Computed values

1. rock-salt SnAs: r²SCAN lattice vibrational entropy at 50 K 12.0 J/(mol K), lattice vibrational entropy at 100 K 34.8 J/(mol K), lattice vibrational entropy at 200 K 65.6 J/(mol K), lattice vibrational entropy at 298 K 84.8 J/(mol K), lattice vibrational entropy at 600 K 119.2 J/(mol K), lattice vibrational entropy at 1000 K 144.6 J/(mol K)
2. Ti1 W3 (Immm, no. 71): PBEsol+DMFT linear specific heat coefficient γ 7.584 mJ/(mol K²)
3. FeSi-type RuSi (P213): r2SCAN, quasi-harmonic to first order, at constant pressure, with the electrons' part, if any constant-pressure heat capacity C$_{p}$ at 300 K computed with the r2SCAN functional 43.2 J/(mol K)
4. C6 Si5 Sn1 (C222, no. 21): r²SCAN lowest zone-center optical phonon frequency (negative if imaginary) 203.0 cm⁻¹, orientation-averaged linear thermal expansion coefficient α$_{L}$(300 K) 2.672 10⁻⁶/K, Grüneisen coefficient at a temperature of 300 K 0.789, C$_{p}$ at 300 K 171.7 J/(mol K), S(298.15 K) 118.49 J/(mol K)
5. Fe1 S2 Sc6 (P-62m, no. 189): r²SCAN E above hull 154 meV per atom, cohesive energy of the solid 4.68 eV per atom, DOS at the Fermi level 0.84 per eV per atom, bare electronic specific heat coefficient γ 17.91 mJ/(mol K²), density 3.85 g/cc
6. Ag1 Mg1 Pt1 Sc1 (F-43m, no. 216): PET-OMAD-S (machine-learned potential) lowest zone-center optical phonon frequency (negative if imaginary) 83.17 cm⁻¹, orientation-averaged linear thermal expansion coefficient α$_{L}$(300 K) 15.09 10⁻⁶/K, Grüneisen coefficient at a temperature of 300 K 2.122, C$_{p}$ at 300 K 96.92 J/(mol K), S(298.15 K) 149.76 J/(mol K)
7. Ag2 S4 Sn1 Sr1 (I222, no. 23): r²SCAN constant-volume heat capacity at 50 K 84.0 J/(mol K), constant-volume heat capacity at 100 K 133.6 J/(mol K), constant-volume heat capacity at 200 K 174.4 J/(mol K), constant-volume heat capacity at 298 K 186.4 J/(mol K), constant-volume heat capacity at 600 K 196.0 J/(mol K), constant-volume heat capacity at 1000 K 198.4 J/(mol K)
8. Au3 Mg3 Zn2 (Immm, no. 71): r²SCAN E above hull 47 meV per atom, cohesive energy of the solid 2.71 eV per atom, DOS at the Fermi level 0.28 per eV per atom, bare electronic specific heat coefficient γ 5.28 mJ/(mol K²), density 9.79 g/cc, E$_{form}$ (SOC) -0.432 eV per atom
9. Co2 Ga4 Mn1 (P4/mmm, no. 123): r²SCAN E above hull 31 meV per atom, cohesive energy of the solid 3.62 eV per atom, DOS at the Fermi level 0.34 per eV per atom, bare electronic specific heat coefficient γ 5.60 mJ/(mol K²), density 7.85 g/cc
10. Au4 Nb1 (I4/m, no. 87): PBEsol+DMFT linear specific heat coefficient γ 15.185 mJ/(mol K²)
11. Au1 Ca4 Cu3 (Pmm2, no. 25): r²SCAN E above hull 15 meV per atom, cohesive energy of the solid 3.23 eV per atom, DOS at the Fermi level 0.53 per eV per atom, bare electronic specific heat coefficient γ 10.08 mJ/(mol K²), density 4.72 g/cc, E$_{form}$ (SOC) -0.303 eV per atom
12. ordered Ba$_{0.5}$Sr$_{0.5}$Cu (P-6m2, no. 187): r2SCAN+rVV10 E above hull 5 meV per atom, cohesive energy of the solid 3.14 eV per atom, DOS at the Fermi level 0.56 per eV per atom, bare electronic specific heat coefficient γ 2.62 mJ/(mol K²), density 4.48 g/cc